r²SCAN gives CsSrBiBr6 in P312 a volume of the unit cell (Z = 1) of 407.0 Å³ and a volume per atom of 45.23 Å³.
r²SCAN predicts that Lu₈Si₅C in I4̄, no. 82 has a volume of the unit cell (28 atoms) of 591.4 Å³ and a volume per atom of 21.12 Å³.
r2SCAN+rVV10 predicts that antifluorite dicalcium silicide has a volume of the unit cell (Z = 4) of 363.7 Å³.
r²SCAN predicts that CoAl₃O₆ in R3, no. 146 has a volume of the unit cell (hexagonal axes, Z = 3) of 255.3 Å³.
GFN1-xTB (tight binding) predicts that Co₂Ni₃Si₁₀ in Immm, no. 71 has a volume of the unit cell (30 atoms) of 429.9 Å³.
MACE-MPA-0 (machine-learned potential) predicts that Cs₂NaMnH₆ in P3̄m1, no. 164 has a volume of the unit cell (Z = 1) of 188.3 Å³.
r²SCAN predicts that Al₅N₄As in I4̄m2, no. 119 has a volume of the unit cell of 245.4 Å³ and a number of atoms in the cell of 20.
r²SCAN gives CaAgSiGe₂ in I4mm, no. 107 a volume of the unit cell of 201.3 Å³, a number of atoms in the cell of 10 and a volume per atom of 20.13 Å³.
HSEsol gives MnFePdNi₅ in Amm2, no. 38 a volume of the unit cell (16 atoms) of 185.2 Å³.
r2SCAN+D3(BJ) predicts that beta-oxygen (remark: doubtful) has a volume of the unit cell (hexagonal axes) of 109.4 Å³, a number of atoms in the cell of 6 and a volume per atom of 18.23 Å³.
PBE0 gives Ni₃Sn₄ in C2/m, no. 12 a volume of the unit cell of 245.3 Å³ and a number of atoms in the cell of 14.
r2SCAN+U predicts that VWO4 in P-1 has a volume of the unit cell of 130.3 Å³, a number of formula units Z of 2 and a volume per atom of 10.86 Å³.
SevenNet-l3i5 (machine-learned potential) predicts that Mg₁₀TlAs in Amm2, no. 38 (remark: doubtful: it relaxed to a cell whose proportions differ from the given one's by over 8%) has a volume of the unit cell (Z = 2) of 542.8 Å³ and a volume per atom of 22.62 Å³.
LAK predicts that wurtzite cadmium selenide in P6₃mc, no. 186 has a volume of the unit cell of 121.7 Å³ and a number of formula units Z of 2.
PET-OMat-S (machine-learned potential) predicts that Fe₅Sn₄Si in P4/mmm, no. 123 has a volume of the unit cell of 145.6 Å³ and a number of formula units Z of 1.
r²SCAN predicts that Cd3Mg2S3Se2 in R3m has a volume of the unit cell (hexagonal axes) of 770.1 Å³, a number of formula units Z of 3 and a volume per atom of 25.67 Å³.